Simulation summary

- Hf1 Sn1 Ti4 (P6/mmm, no. 191): r2SCAN elastic constant (C11) 199 GPa, elastic constant (C12) 58.2 GPa, elastic constant (C13) 47.9 GPa, elastic constant (C33) 281 GPa, elastic constant (C44) 43.8 GPa
- Mn1 O24 P6 V5 (P1, no. 1): r²SCAN+U elastic constant (C24) -15.6 GPa, elastic constant (C25) 1.6 GPa, elastic constant (C26) -34.7 GPa, elastic constant (C34) -8.7 GPa, elastic constant (C35) -13.0 GPa, elastic constant (C36) -7.4 GPa
- Cu1 Mg2 Zn3 (R-3m, no. 166): r2SCAN elastic constant (C11) 164 GPa, elastic constant (C12) 47.7 GPa, elastic constant (C13) 41.3 GPa, elastic constant (C33) 176 GPa, elastic constant (C44) 56.4 GPa, elastic constant (C14) 12.3 GPa
- Mg1 Ni8 Y3 (R3m, no. 160): r2SCAN elastic constant (C11) 207 GPa, elastic constant (C12) 97.7 GPa, elastic constant (C13) 86.9 GPa, elastic constant (C33) 215 GPa, elastic constant (C44) 47.8 GPa, elastic constant (C14) -10.9 GPa
- Sc6RhO12 (R-3): r2SCAN elastic constant (C11) 253 GPa, elastic constant (C12) 146 GPa, elastic constant (C13) 116 GPa, elastic constant (C33) 301 GPa, elastic constant (C44) 89.6 GPa, elastic constant (C14) -22.3 GPa
- Ca1 La4 Se5 (I4/m, no. 87): r²SCAN+rVV10 elastic constant (C16) 27.1 GPa
- Cr1 Cu1 S2 (R3m, no. 160): r²SCAN and PBEsol+U elastic constant (C11) 158 GPa, elastic constant (C12) 56.7 GPa, elastic constant (C13) 69.0 GPa, elastic constant (C33) 220 GPa, elastic constant (C44) 39.1 GPa, elastic constant (C14) -6.6 GPa
- Ti2RuRh9 (P4/mmm): r2SCAN elastic constant (C11) 419 GPa, elastic constant (C12) 193 GPa, elastic constant (C13) 188 GPa, elastic constant (C33) 414 GPa, elastic constant (C44) 188 GPa, elastic constant (C66) 189 GPa
- Ga2 Zn4 Zr3 (C2/m, no. 12): r2SCAN elastic constant (C46) 4.3 GPa
- As1 Br1 Cs1 F3 (P-1, no. 2): r2SCAN elastic constant (C11) 16.6 GPa, elastic constant (C12) 7.8 GPa, elastic constant (C13) 14.6 GPa, elastic constant (C22) 23.1 GPa, elastic constant (C23) 10.6 GPa, elastic constant (C33) 22.8 GPa
- Ag1 As1 S3 Zn1 (Cc, no. 9): r2SCAN elastic constant (C11) 95.3 GPa, elastic constant (C12) 36.5 GPa, elastic constant (C13) 26.7 GPa, elastic constant (C22) 92.7 GPa, elastic constant (C23) 28.8 GPa, elastic constant (C33) 67.4 GPa
- ZnAl2S4 (I-4): r2SCAN elastic constant (C16) 1.0 GPa
- Cu1 Ge2 Zr2 (C2/m, no. 12): r2SCAN elastic constant (C46) -3.5 GPa
- Cu1 Rh2 Ti1 (P4/mmm, no. 123): r2SCAN elastic constant (C11) 311 GPa, elastic constant (C12) 157 GPa, elastic constant (C13) 191 GPa, elastic constant (C33) 284 GPa, elastic constant (C44) 118 GPa, elastic constant (C66) 116 GPa
- Al1 Ba1 Ga1 Sr1 (Amm2, no. 38): r2SCAN elastic constant (C11) 71.2 GPa, elastic constant (C12) 9.1 GPa, elastic constant (C13) 17.5 GPa, elastic constant (C22) 49.4 GPa, elastic constant (C23) 22.3 GPa, elastic constant (C33) 23.6 GPa
- YSc5Ga3 (P63/mcm): r2SCAN elastic constant (C11) 132 GPa, elastic constant (C12) 69.1 GPa, elastic constant (C13) 34.2 GPa, elastic constant (C33) 120 GPa, elastic constant (C44) 56.9 GPa
- Se2 Te2 V3 (C2/m, no. 12): r2SCAN elastic constant (C11) 133 GPa, elastic constant (C12) 47.1 GPa, elastic constant (C13) 23.1 GPa, elastic constant (C22) 105 GPa, elastic constant (C23) 26.0 GPa, elastic constant (C33) 107 GPa
- D0a TiCu$_3$: r2SCAN elastic constant (C44) 63.1 GPa, elastic constant (C55) 39.1 GPa, elastic constant (C66) 54.7 GPa
- Ca1 Ni2 O4 (P-1, no. 2): r²SCAN+U elastic constant (C24) 37.7 GPa, elastic constant (C25) -7.9 GPa, elastic constant (C26) 31.5 GPa, elastic constant (C34) 10.2 GPa, elastic constant (C35) -13.8 GPa, elastic constant (C36) 5.6 GPa
- Cu1 Sb2 Sr6 (P-62m, no. 189): r²SCAN+rVV10 elastic constant (C11) 52.4 GPa, elastic constant (C12) 19.0 GPa, elastic constant (C13) 17.2 GPa, elastic constant (C33) 47.7 GPa, elastic constant (C44) 20.8 GPa
- C9H25NOPbSi2 (P-1, No. 2): r²SCAN+rVV10 elastic constant (C24) 1.5 GPa, elastic constant (C25) 0.4 GPa, elastic constant (C26) -0.5 GPa, elastic constant (C34) 3.1 GPa, elastic constant (C35) -0.2 GPa, elastic constant (C36) 1.0 GPa
- VMnB3 (Cmcm): r2SCAN elastic constant (C11) 466 GPa, elastic constant (C12) 109 GPa, elastic constant (C13) 130 GPa, elastic constant (C22) 606 GPa, elastic constant (C23) 101 GPa, elastic constant (C33) 638 GPa
- C1 Nb2 Se1 (P6$_3$/mmc, no. 194): r2SCAN elastic constant (C11) 238 GPa, elastic constant (C12) 96.3 GPa, elastic constant (C13) 133 GPa, elastic constant (C33) 304 GPa, elastic constant (C44) 96.2 GPa
- Ca1 N4 Sr1 Ti2 (P4mm, no. 99): r2SCAN elastic constant (C11) 187 GPa, elastic constant (C12) 172 GPa, elastic constant (C13) 79.4 GPa, elastic constant (C33) 210 GPa, elastic constant (C44) 53.1 GPa, elastic constant (C66) 131 GPa
- C$_2$H$_{14}$B$_2$N$_2$ (P2$_1$/c, no. 14): r²SCAN+rVV10 elastic constant (C11) 17.4 GPa, elastic constant (C12) 8.4 GPa, elastic constant (C13) 7.6 GPa, elastic constant (C22) 23.0 GPa, elastic constant (C23) 5.9 GPa, elastic constant (C33) 13.3 GPa
- Co3 Mn3 Nb2 O16 (P1, no. 1): r²SCAN+U elastic constant (C11) 257 GPa, elastic constant (C12) 88.8 GPa, elastic constant (C13) 82.7 GPa, elastic constant (C22) 264 GPa, elastic constant (C23) 85.9 GPa, elastic constant (C33) 211 GPa
- C$_8$H$_{22}$Al$_2$F$_2$N$_2$O$_8$P$_2$ (P-1, no. 2): r²SCAN+rVV10 elastic constant (C11) 52.3 GPa, elastic constant (C12) 20.1 GPa, elastic constant (C13) 5.5 GPa, elastic constant (C22) 38.7 GPa, elastic constant (C23) 5.3 GPa, elastic constant (C33) 37.2 GPa
- TiSbS4 (P2/m): r²SCAN+rVV10 elastic constant (C46) -3.0 GPa
- Ga2 Mg1 Ni1 (Cmcm, no. 63): r2SCAN elastic constant (C44) 44.7 GPa, elastic constant (C55) 62.2 GPa, elastic constant (C66) 45.7 GPa
- Sr3FeGe2O9 (P-3m1): r²SCAN+U elastic constant (C11) 298 GPa, elastic constant (C12) 80.7 GPa, elastic constant (C13) 73.0 GPa, elastic constant (C33) 324 GPa, elastic constant (C44) 87.1 GPa, elastic constant (C14) 28.1 GPa
- Ga2 Ru1 Sc1 (P2$_1$/m, no. 11): r2SCAN elastic constant (C46) 6.6 GPa
- Sc(NO3)2(OH)·3H2O (P-1): r²SCAN+rVV10 elastic constant (C44) 15.1 GPa, elastic constant (C55) 15.6 GPa, elastic constant (C66) 9.9 GPa, elastic constant (C14) -2.5 GPa, elastic constant (C15) 5.1 GPa, elastic constant (C16) 3.0 GPa